DFT results

Compound & Symmetry & Theory & Result \\
\hline
orthorhombic Gd$_{2}$ZrO$_{5}$ & No. 63 & r2SCAN & mean phonon frequency ⟨ω⟩ for Gd atoms 147 cm-1; mean phonon frequency ⟨ω⟩ for Zr atoms 224 cm-1; mean phonon frequency ⟨ω⟩ for O atoms 399 cm-1 \\
α-YSF & No. 129 & r2SCAN & mean phonon frequency ⟨ω⟩ for Y atoms 160 cm-1; mean phonon frequency ⟨ω⟩ for S atoms 257 cm-1; mean phonon frequency ⟨ω⟩ for F atoms 274 cm-1 \\
orthorhombic perovskite LaInO$_{3}$ & - & r2SCAN & mean phonon frequency ⟨ω⟩ for La atoms 129 cm-1; mean phonon frequency ⟨ω⟩ for In atoms 181 cm-1; mean phonon frequency ⟨ω⟩ for O atoms 369 cm-1 \\
monoclinic Hg$_{2}$ZnTe$_{3}$ & No. 9 & r2SCAN+rVV10 & phonon band center 98 cm-1; θ$_{D}$ (from mean phonon frequency) 188 K; largest phonon band gap 21 cm-1; zero-point energy 18.3 meV per atom; specific heat at constant volume at 298 K 0.172 kJ/(kg K) \\
cubic NiP$_{2}$ & - & r2SCAN & mean phonon frequency ⟨ω⟩ for Ni atoms 263 cm-1; mean phonon frequency ⟨ω⟩ for P atoms 333 cm-1 \\
monoclinic KScH$_{2}$As$_{2}$O$_{8}$ & No. 15 & r2SCAN & mean phonon frequency ⟨ω⟩ for K atoms 110 cm-1; mean phonon frequency ⟨ω⟩ for Sc atoms 287 cm-1; mean phonon frequency ⟨ω⟩ for H atoms 1639 cm-1; mean phonon frequency ⟨ω⟩ for As atoms 326 cm-1; mean phonon frequency ⟨ω⟩ for O atoms 449 cm-1 \\
monoclinic Mn$_{2}$VO$_{5}$ & No. 15 & r2SCAN+U & mean phonon frequency ⟨ω⟩ for Mn atoms 221 cm-1; mean phonon frequency ⟨ω⟩ for V atoms 420 cm-1; mean phonon frequency ⟨ω⟩ for O atoms 414 cm-1 \\
cubic SnS$_{2}$ & No. 227 & r2SCAN & mean phonon frequency ⟨ω⟩ for Sn atoms 137 cm-1; mean phonon frequency ⟨ω⟩ for S atoms 246 cm-1 \\